DFT (PBEsol) predicts that B3Al5Sb7As in R3m has a unit cell volume (hexagonal axes) of 1160 Å³ and a number of formula units Z of 3. SevenNet-l3i5 (machine-learned potential) predicts that Ba2ZrPbO6 in C2/m has a volume of the conventional unit cell of 317.1 Å³ and a number of atoms in the cell of 20.